Simulation summary

[PET-OMAD-S+D3(BJ) (machine-learned potential)] Ag2AlGaSe4 (I-4): unit cell volume = 374.2 Å³, number of atoms in the cell = 16
[r2SCAN+U] CoV2O7 (cobalt vanadium oxide) (R-3): unit cell volume (hexagonal axes, Z = 3) = 435.9 Å³
[rev-vdW-DF2] AlN (F-43m): unit cell volume = 85.02 Å³, number of formula units Z = 4
[vdW-DF3-opt1] RhPt2Ge2 (rhodium platinum germanide) (P-3m1): unit cell volume (5 atoms) = 81.86 Å³, volume per atom = 16.37 Å³
[PBEsol] Sc2Mo2BC2 (P1): unit cell volume (14 atoms) = 182.5 Å³
[r2SCAN] Sc-Zn-Ga compound ScZn2Ga (Cm): unit cell volume (152 atoms) = 2551 Å³
[r2SCAN+D3(BJ)] PtH2Br2 (Cmmm): unit cell volume = 180.2 Å³, number of formula units Z = 2
[HSE06] Ga3N2P (Imm2): unit cell volume = 167.0 Å³, number of atoms in the cell = 12
[MACE-MPA-0 (machine-learned potential)] CuGaTi2Se6 (R3): unit cell volume (hexagonal axes, Z = 3) = 633.0 Å³
[PBE+D3] Cd2SeTe (P3m1): unit cell volume = 128.4 Å³, number of atoms in the cell = 4, volume per atom = 32.10 Å³
[HSE06] Ca3Al2C2O2 (R-3m): unit cell volume (hexagonal axes, 27 atoms) = 360.2 Å³, volume per atom = 13.34 Å³
[r2SCAN] AcPa3O8 (R-3m): unit cell volume (hexagonal axes) = 515.5 Å³, number of atoms in the cell = 36
[PBEsol] Mn2AlGaN (manganese aluminum gallium nitride) (P4/mmm): unit cell volume (Z = 1) = 57.70 Å³
[r2SCAN] Sr4As2BrI (R-3m): unit cell volume (hexagonal axes) = 832.6 Å³, number of formula units Z = 3
[r2SCAN] Cu2UO2(PO4)2 (C2/m): unit cell volume (30 atoms) = 391.8 Å³
[r2SCAN+rVV10] DyAl3C3 (P-6m2): unit cell volume = 86.59 Å³, number of atoms in the cell = 7, volume per atom = 12.37 Å³
[r2SCAN+rVV10] BiIrSe2S (Pnma): unit cell volume (Z = 4) = 435.2 Å³
[PBE] GeSnO4 (P-4m2): unit cell volume = 66.75 Å³, number of atoms in the cell = 6
[r2SCAN] Na2Al2Po3Te (Fmm2): unit cell volume (Z = 4) = 1001 Å³
[r2SCAN+rVV10] Pd4InSb12 (palladium indium antimonide) (Im-3): unit cell volume (Z = 2) = 857.5 Å³
[LDA] MgZnSSe (R3m): unit cell volume (hexagonal axes) = 268.1 Å³, number of atoms in the cell = 12
[r2SCAN] Be3Sc2O3(BO3)2 (R3): unit cell volume (hexagonal axes) = 439.7 Å³, number of formula units Z = 3, volume per atom = 9.160 Å³
[r2SCAN] Ca3Pd6Sb5 (calcium palladium antimonide) (Pmmn): unit cell volume (28 atoms) = 600.3 Å³
[r2SCAN] HoTi53C27N27 (P1): unit cell volume (108 atoms) = 1067 Å³